Simulation summary

[r2SCAN+rVV10 with HSE06 band edges] WSeTe on PtSTe: electron barrier from the lower sheet into the upper = 0.498 eV
[r2SCAN+rVV10 with HSE06 band edges] MoSe2 on MoTe2: electron barrier from the lower sheet into the upper = -0.0442 eV
[r2SCAN+rVV10 with HSE06 band edges] 2D heterostructure MoSe₂/PtSe₂: electron barrier from the lower sheet into the upper = 0.248 eV
[r2SCAN+rVV10 with HSE06 band edges] 2D heterostructure GaSe/MoSe₂: electron barrier from the lower sheet into the upper = 0.465 eV
[r2SCAN+rVV10 with HSE06 band edges] MoSSe on WTeS: electron barrier from the lower sheet into the upper = 0.713 eV
[r2SCAN+rVV10 with HSE06 band edges] 2D heterostructure PtTeSe/PdSe₂: electron barrier from the lower sheet into the upper = -0.703 eV
[r2SCAN+rVV10 with HSE06 band edges] WTeSe on HfSeS: electron barrier from the lower sheet into the upper = 0.794 eV
[r2SCAN+rVV10 with HSE06 band edges] antimonene on HfS2 (remark: unreliable, as it has next to no gap): electron barrier from the lower sheet into the upper = 1.281 eV
[r2SCAN+rVV10 with HSE06 band edges] 2D heterostructure MoTe₂/Sb₂Te₃: electron barrier from the lower sheet into the upper = 0.726 eV
[r2SCAN+rVV10 with HSE06 band edges] 2D heterostructure MoₓW₁₋ₓTe₂ (x = 0.5)/MoTe₂: electron barrier from the lower sheet into the upper = 0.104 eV
[r2SCAN+rVV10 with HSE06 band edges] PtSSe on arsenene: electron barrier from the lower sheet into the upper = -0.282 eV
[r2SCAN+rVV10 with HSE06 band edges] 2D heterostructure Mg(OH)₂/MoSe₂: electron barrier from the lower sheet into the upper = 2.79 eV